Calculated properties

Within PBE, Sr2IrNiO6 (I4/m) (remark: other calculations of this phase find no net moment) is found to have a net moment of 4.88 μB/formula unit.
Within rVV10, Co2 Cu3 Pt3 (Pm, #6) (remark: another spin order may be lower) is found to have a total magnetic moment per formula unit of 4.00 μB.
O6 Ru1 Sr2 Ti1 (I4/m, #87) was studied in r2SCAN, where its total spin moment equals 2.00 μB/formula unit.
In1 La4 O3 (P63/mmc, #194) was studied in r2SCAN, where its magnetic moment equals 0.00 μB per formula unit.